First-principles data

When sodium tetrafluoroaurate in I4/mcm is calculated with DFT-PBE, the cell volume V (Z = 4) is 360.6 Å³.
When Ni12Pt12Si22BAs in P1 is calculated with DFT-r2SCAN, the cell volume V is 646.6 Å³ and the number of formula units Z is 1.
We ran DFT-r2SCAN on PdPtAl4 in P4/mmm and found that its cell volume V is 102.6 Å³, its number of atoms in the cell is 6 and its volume per atom is 17.10 Å³.
When Zr4AgC3 in P63/mmc is calculated with DFT-r2SCAN, the cell volume V is 244.2 Å³, the number of formula units Z is 2 and the volume per atom is 15.26 Å³.
When BaNiCl5 in Immm is calculated with r2SCAN+U+rVV10, the cell volume V is 340.2 Å³ and the number of atoms in the cell is 14.
We ran DFT-PBE on V2CoP2 in Pnnm and found that its cell volume V is 247.8 Å³ and its number of atoms in the cell is 20.
When HfScInAl in I4/mmm is calculated with DFT-HSE06, the cell volume V is 326.7 Å³ and the number of formula units Z is 4.
We ran DFT-r2SCAN on LiCuCoF6 in Pc and found that its cell volume V is 190.3 Å³ and its number of atoms in the cell is 18.
When NiAl5 in R-3c is calculated with MACE-MPA-0 (machine-learned potential), the cell volume V (hexagonal axes) is 530.7 Å³ and the number of formula units Z is 6.
When MoTaC2 in P3m1 is calculated with r2SCAN+SOC, the cell volume V (Z = 2) is 100.4 Å³.
When K2ZrTeO6 in Fm-3m is calculated with SevenNet-0 (machine-learned potential), the cell volume V is 541.4 Å³ and the number of atoms in the cell is 40.
When Ba2HfS4 in I4/mmm is calculated with r2SCAN+rVV10, the cell volume V (14 atoms) is 381.5 Å³ and the volume per atom is 27.25 Å³.